DFT results

MgMoO4 in P21/c was studied in HSE06, where its cell volume V (24 atoms) equals 635.8 Å³.
Fe3TaSe5 in Pm was studied in r²SCAN+rVV10, where its cell volume V (Z = 4) equals 786.2 Å³.
VTiSi4 in F222 was studied in PBEsol, where its cell volume V equals 316.0 Å³, its number of atoms in the cell equals 24 and its volume per atom equals 13.17 Å³.
cubic Bi1 Mn6 O12 P1 in No. 216 was studied in r²SCAN+U, where its unit-cell volume equals 914.4 Å³ and its number of formula units Z equals 4.
Within r²SCAN, orthorhombic Ba1 In4 Li1 in No. 51 is found to have a volume of the conventional unit cell (Z = 2) of 331.6 Å³ and a volume per atom of 27.63 Å³.
Within PBEsol, rhombohedral Ir3 Zn1 in No. 166 is found to have a unit cell volume (hexagonal axes, Z = 3) of 166.6 Å³.
tetragonal C1 N1 Ti2 in No. 123 was studied in GFN1-xTB (tight binding), where its cell volume V equals 38.06 Å³ and its number of formula units Z equals 1.
Within HSE06, orthorhombic Nb1 Ni2 Rh2 W1 in No. 44 is found to have a unit-cell volume (Z = 2) of 162.7 Å³.
cubic Ba2 O6 Te1 Zn1 in No. 225 was studied in r²SCAN, where its unit-cell volume equals 540.8 Å³ and its number of atoms in the cell equals 40.
Within r²SCAN, orthorhombic C3 N1 Ru2 Ti2 in No. 65 is found to have a unit cell volume (16 atoms) of 161.8 Å³ and a volume per atom of 10.12 Å³.
Within MACE-MPA-0 (machine-learned potential), orthorhombic Mg2 S3 Zn1 in No. 71 is found to have a volume of the conventional unit cell of 207.9 Å³ and a number of formula units Z of 2.
hexagonal C3 Ta4 Zn1 in No. 194 was studied in r²SCAN, where its unit cell volume (Z = 2) equals 202.6 Å³.